## HfZrO4 (#119)
r²SCAN results
volume of the conventional unit cell (12 atoms): 170.2 Å³
volume per atom: 14.18 Å³

## HgZn2Cl6 (C2/m)
r²SCAN+rVV10 results
unit-cell volume: 411.5 Å³
number of formula units Z: 2
volume per atom: 22.86 Å³

## RbSnBi (P63mc)
N12 results
volume of the unit cell (Z = 2): 248.3 Å³
volume per atom: 41.39 Å³

## LuIr3Te2 (#164)
r²SCAN+D4 results
unit cell volume: 244.8 Å³
number of atoms in the cell: 12

## Li2SrO2 (P-3m1)
GGA-PBEsol results
cell volume V: 59.07 Å³
number of atoms in the cell: 5

## CaMg2SeS2 (#71)
PET-MAD-S 1.6 (machine-learned potential) results
unit-cell volume: 246.9 Å³
number of atoms in the cell: 12

## CsY2F7 (Cmmm)
r²SCAN results
unit cell volume: 354.4 Å³
number of formula units Z: 2

## BaAgP (#194)
r²SCAN results
unit cell volume (Z = 2): 157.0 Å³

## RbPbZnBr5 (#15)
r²SCAN+rVV10 results
cell volume (Z = 4): 1143 Å³
volume per atom: 35.73 Å³

## Ti4RuRh3 (#123)
r²SCAN results
volume of the conventional unit cell: 117.2 Å³
number of formula units Z: 1

## BaAu2GeSe4 (#23)
r²SCAN+rVV10 results
conventional cell volume: 440.2 Å³
number of atoms in the cell: 16

## wurtzite InSb
PBE+D3 results
cell volume V: 140.6 Å³
number of formula units Z: 2
volume per atom: 35.15 Å³

## NiMn2TiO6 (#146)
r²SCAN results
volume of the conventional unit cell (hexagonal axes, 30 atoms): 299.1 Å³

## AlB2-type NbB2 (#191)
LDA results
volume of the conventional unit cell: 26.82 Å³
number of formula units Z: 1

## BiGeTe3 (R-3)
r²SCAN+rVV10 results
unit cell volume (hexagonal axes): 1022 Å³
number of formula units Z: 6

## AuAlO2 (Pna21)
GGA-PBEsol results
volume of the conventional unit cell (Z = 4): 246.6 Å³